Calculated properties

Tl<sub>3</sub>BiCl<sub>6</sub> (P4<sub>2</sub>/mmc) by PBE -> total magnetic moment 0.00 μB/formula unit
Rb<sub>2</sub>VBr<sub>4</sub>I<sub>2</sub> (C2/m) by r2SCAN (remark: another spin order may be lower) -> magnetic moment per formula unit 1.00 μB
Si<sub>2</sub>O(SO<sub>4</sub>)<sub>3</sub> (R-3c) by r2SCAN -> total spin moment per formula unit 0.00 μB
Sc<sub>3</sub>Hf<sub>2</sub>Hg<sub>2</sub>B<sub>8</sub> (P-3m1) by r2SCAN -> total magnetic moment 0.00 μB per formula unit